{"formula": "BSi2Bi", "sg": "I-42d", "xc": "r2SCAN", "volume of the conventional unit cell (Z = 4) [Å³]": 311.2, "volume per atom [Å³]": 19.45}
{"formula": "In4GaAlSb6", "sg": "Cm", "xc": "TPSS", "volume of the conventional unit cell [Å³]": 809.4, "number of atoms in the cell": 24}
{"formula": "AgCu2Sn2", "sg": "P-6m2", "xc": "r2SCAN", "volume of the conventional unit cell (Z = 1) [Å³]": 97.13}
{"formula": "PbAgO2", "sg": "P4/mmm", "xc": "r2SCAN", "volume of the conventional unit cell (4 atoms) [Å³]": 60.82, "volume per atom [Å³]": 15.20}
{"formula": "ZrAg2Cd", "sg": "Fm-3m", "xc": "PET-OMAD-S (machine-learned potential)", "volume of the conventional unit cell (16 atoms) [Å³]": 294.7, "volume per atom [Å³]": 18.42}
{"formula": "Pt4Se3S", "sg": "Pm-3m", "xc": "BEEF-vdW", "volume of the conventional unit cell [Å³]": 147.2, "number of atoms in the cell": 8}
{"formula": "B3PS2", "sg": "R3m", "xc": "HSE06", "volume of the conventional unit cell (hexagonal axes, 18 atoms) [Å³]": 254.3, "volume per atom [Å³]": 14.13}
{"formula": "Ga2AlP3", "sg": "I-4m2", "xc": "PBEsol", "volume of the conventional unit cell [Å³]": 242.8, "number of atoms in the cell": 12}
{"formula": "Y10RuAg3", "sg": "P63/mmc", "xc": "r2SCAN", "volume of the conventional unit cell [Å³]": 759.4, "number of atoms in the cell": 28, "volume per atom [Å³]": 27.12}
{"formula": "HgZn2SeTe2", "sg": "I-4m2", "xc": "PBEsol+D3(BJ)", "volume of the conventional unit cell (Z = 2) [Å³]": 336.1}
{"formula": "Sr2RuSnO6", "sg": "I4/m", "xc": "PBEsol", "volume of the conventional unit cell [Å³]": 252.4, "number of formula units Z": 2}
{"formula": "GeSnSSe", "sg": "R3m", "xc": "PBEsol", "volume of the conventional unit cell (hexagonal axes) [Å³]": 272.4, "number of formula units Z": 3}
{"formula": "Hf2CoAl3", "sg": "P63/mmc", "xc": "r2SCAN", "volume of the conventional unit cell (12 atoms) [Å³]": 193.3}
{"formula": "Ba2TiSnO6", "sg": "P4/mmm", "xc": "LDA", "volume of the conventional unit cell (Z = 1) [Å³]": 130.7}
{"formula": "NbSeI", "sg": "F-43m", "xc": "r2SCAN", "volume of the conventional unit cell (48 atoms) [Å³]": 1293}
{"formula": "Pb2SeS3", "sg": "Pmc21", "xc": "r2SCAN", "volume of the conventional unit cell (12 atoms) [Å³]": 296.1}
{"formula": "Lu6AsS4", "sg": "Cmcm", "xc": "HSE06", "volume of the conventional unit cell [Å³]": 915.4, "number of formula units Z": 4}
{"formula": "Zr6IrBiSb", "sg": "P-6", "xc": "r2SCAN", "volume of the conventional unit cell [Å³]": 200.3, "number of formula units Z": 1, "volume per atom [Å³]": 22.26}
{"formula": "Ga2NP", "sg": "R3m", "xc": "PBEsol", "volume of the conventional unit cell (hexagonal axes, 12 atoms) [Å³]": 186.5}
{"formula": "Hg6SeSTe4", "sg": "C2", "xc": "PET-OMAD-S (machine-learned potential)", "volume of the conventional unit cell (Z = 2) [Å³]": 675.9, "volume per atom [Å³]": 28.16}
{"formula": "K2NiF4-type Sr2MoO4", "xc": "PBEsol", "volume of the conventional unit cell (Z = 2) [Å³]": 193.3}
{"formula": "Mg3Hg2Se5", "sg": "I-4m2", "xc": "HSEsol", "volume of the conventional unit cell [Å³]": 537.2, "number of formula units Z": 2, "volume per atom [Å³]": 26.86}
{"formula": "CaIn2Sn", "sg": "P4/mmm", "xc": "PET-OMAD-S (machine-learned potential)", "volume of the conventional unit cell (4 atoms) [Å³]": 100.4}
{"formula": "Sc2S", "sg": "P63/mmc", "xc": "r2SCAN", "volume of the conventional unit cell [Å³]": 124.4, "number of atoms in the cell": 6}
{"formula": "Mo2SSe3", "sg": "P3m1", "xc": "LDA", "volume of the conventional unit cell [Å³]": 114.6, "number of atoms in the cell": 6}
{"formula": "Co", "sg": "Fm-3m", "xc": "PET-OMat-S (machine-learned potential)", "volume of the conventional unit cell (4 atoms) [Å³]": 43.48}
{"formula": "AgBC4N4", "sg": "P-43m", "xc": "r2SCAN+D3(BJ)-ATM", "volume of the conventional unit cell [Å³]": 187.6, "number of atoms in the cell": 10}
{"formula": "Ga3ScO6", "sg": "R3", "xc": "MACE-MPA-0 (machine-learned potential)", "volume of the conventional unit cell (hexagonal axes, Z = 3) [Å³]": 314.4}
{"formula": "Sr3Bi2", "sg": "P-3m1", "xc": "HSE12s", "volume of the conventional unit cell [Å³]": 204.3, "number of formula units Z": 1, "volume per atom [Å³]": 40.85}
{"formula": "AlGa", "sg": "Amm2", "xc": "r2SCAN", "volume of the conventional unit cell [Å³]": 210.1, "number of atoms in the cell": 12}
{"formula": "KLiF2", "sg": "P41212", "xc": "r2SCAN", "volume of the conventional unit cell [Å³]": 227.5, "number of formula units Z": 4}
{"formula": "Y2Ni2PbBi", "sg": "P-4m2", "xc": "r2SCAN", "volume of the conventional unit cell [Å³]": 135.0, "number of atoms in the cell": 6, "volume per atom [Å³]": 22.50}